Computed values

formula & space group & case & functional & remark & result \\
\hline
C₆H₂F₄O₂ & P2₁/c, no. 14 & at 3 GPa & rVV10 & - & reciprocal of the direction-averaged inverse hole effective mass 5.488 m₀ \\
La₄AlSbN & Cmcm, no. 63 & 121Sb Mössbauer parameters & r2SCAN+rVV10 & - & Sb Mössbauer isomer shift with respect to InSb 1.42 mm/s; quadrupole coupling eQV_zz at the Sb site 3.53 mm/s; EFG Vzz (Sb) -8.04 ×10²¹ V/m²; ηQ(Sb) 0.37 \\
TaPd₅ & Cmmm, no. 65 & - & r²SCAN & - & imaginary part of the dielectric constant due to interband transitions at 0.5 eV 34; imaginary part of the dielectric constant due to interband transitions at 0.75 eV 33; imaginary part of the dielectric constant due to interband transitions at 1 eV 32; imaginary part of the dielectric constant due to interband transitions at 1.25 eV 32; imaginary part of the dielectric constant due to interband transitions at 1.5 eV 36; imaginary part of the dielectric constant due to interband transitions at 2 eV 36 \\
RbNaNpBr₆ & P3̄1c, no. 163 & - & r2SCAN+U & - & mean Rb Bader volume 30.5 Å3; mean Na Bader volume 9.8 Å3; mean Np Bader volume 19.6 Å3; mean Br Bader volume 44.3 Å3 \\
Ca₃Cd₃CoO₈ & R3̄m, no. 166 & - & r2SCAN+U & - & Curie–Weiss temperature -3.2 K \\
Rb₄SnO₃ & Cc, no. 9 & - & r2SCAN+rVV10 & - & mh* (∥ b) 1.8 m₀; effective hole mass mh parallel to [101] 3.5 m₀; effective mass of holes in a direction inclined at 3° to [101̄] 13 m₀ \\
Pt2RhSb & P4/mmm & (111) surface, ending in Pt2RhSb over Pt2RhSb & r²SCAN & - & vertical relaxation of surface platinum (negative towards the centre of the slab) -0.01 Å; vertical relaxation of surface rhodium (negative towards the centre of the slab) -0.07 Å; vertical relaxation of surface antimony (negative towards the centre of the slab) 0.10 Å \\
Sr₃Pd₂Ga₂ & Pbcm, no. 57 & - & r²SCAN & - & volume per atom 25.7 Å^3/atom \\
TlNiMnSe₃ & P2₁/m, no. 11 & - & r²SCAN & - & 6s-projected local density of states at the Fermi level per eV per thallium atom 0.050; 6p-projected local density of states at the Fermi level per eV per thallium atom 0.14; 3d-projected local density of states at the Fermi level per eV per nickel atom 0.76; 3d-projected local density of states at the Fermi level per eV per manganese atom 0.32; 4p-projected local density of states at the Fermi level per eV per selenium atom 0.43 \\
Hf₂ZrSe₄Te₂ & P3m1, no. 156 & - & rVV10 & - & DOS within ~0.2 eV of EF 0.222 states/eV per atom; Hill shear modulus 20.05 GPa; modulus of elasticity (Hill average) 49.78 GPa; C11 88.15 GPa; C12 18.65 GPa; C13 12.75 GPa \\
VFe₃Se₄ & P4̄3m, no. 215 & - & r2SCAN+SOC & doubtful & maximum site-projected spin moment 3.131 Bohr magnetons; largest orbital moment magnitude on any atom 0.086 Bohr magnetons \\
Fe2Ga & P-3m1 & - & HSE06 & - & volume per atom 12.9 Å^3/atom \\
TiSiC₂ & P4̄m2, no. 115 & - & MACE-MPA-0 (machine-learned potential) & - & lowest zone-center optical phonon frequency (negative if imaginary) 118.9 1/cm \\
AgAuTe & F4̄3m, no. 216 & - & r²SCAN & - & imaginary part of the dielectric constant due to interband transitions at 3 eV 14; imaginary part of the dielectric constant due to interband transitions at 5 eV 11 \\
ZnP₃ & Pmmn, no. 59 & - & r²SCAN & - & volume per atom 18.5 Å^3/atom \\
Mn5Co3PtNi & P4mm & - & PBEsol & doubtful & formation energy from the elements -0.01 eV/atom \\
Sr₃Pd₂ & R3̄, no. 148 & - & r2SCAN+rVV10 & - & B0 32 GPa \\
La₂YPd₄Sn₃ & P4̄m2, no. 115 & - & r²SCAN & - & Pd 4d electron count per atom (filled states) 9.3; EF-referenced center of mass of the occupied Pd 4d partial DOS -3.31 eV; Sn 5s electron count per atom (filled states) 1.3; EF-referenced center of mass of the occupied Sn 5s partial DOS -7.71 eV; Sn 5p electron count per atom (filled states) 2.9; EF-referenced center of mass of the occupied Sn 5p partial DOS -2.58 eV \\
PtAgCuAl₃ & Pmm2, no. 25 & Pt_Ag⁰, supercell of 24 atoms & HSE06 & - & DOS within ~0.4 eV of EF 0.340 states/eV per atom \\
HgZnSeS & R3m, no. 160 & - & r2SCAN and r2SCAN+rVV10 & - & high-frequency dielectric constant 7.93; vibrational part of the static dielectric constant 6.22; index of refraction 2.82; n_max − n_min 0.062; optical reflectivity at photon energies below Eg 0.227; clamped-ion polarisability 15.9 Å³ per formula unit \\
ordered In₀.₁₂₅Ga₀.₈₇₅As & F4̄3m, no. 216 & V_Ga, 24g site at (0.0, 0.25, 0.25) & r2SCAN with HSE06 band edges & - & (2-/3-) level relative to the valence band maximum 0.70 eV; (2-/3-) level's depth below the conduction band minimum 0.35 eV \\
CoMn₄O₈ & C2/m, no. 12 & - & r2SCAN+U & - & net spin moment 1.15 μB/atom \\
Ge₀.₈₉₃Sn₀.₁₀₇S & Pnma, no. 62 & disordered solid solution & HSE06 & - & computed band gap with SOC 1.71 eV; computed smallest direct gap 1.74 eV; computed band gap bowing parameter 0.04 eV \\
WSTe on MoTeS & - & - & r2SCAN+rVV10 with HSE06 band edges & unreliable, as it has next to no gap & CBO (top layer − the bottom layer) 1.310 eV \\